First-principles data

According to r²SCAN, the (110) surface of Np4Zr5C5N4 in I4/mmm has a WF of 2.29 eV.
At the HSE level, MgNiSi in Pnma shows a calculated band gap of 0.00 eV.
According to r²SCAN, YSc3O6 in P21/m (at T = 300 K) has a median mean free path of heat carriers of 19 nm, a median group velocity of heat-carrying phonons of 3.8 km/s and a median τph (heat carriers) of 4.7 ps.
According to r²SCAN, Y4CoGe8 in Pmm2 has a per-atom electron population of the occupied Ge(4p) states of 2.8 and a band center ε_4p − EF of occupied Ge states of -2.75 eV.